Simulation summary

LaCuAg (space group No. 12) was studied in r2SCAN, where its ρλ along the worst axis equals 26.0 ×10⁻¹⁶ Ω m².
Within r2SCAN, Ba2Au6SnSb (space group No. 12) is found to have a DOS at the Fermi level (SOC included) of 0.38 per eV per atom.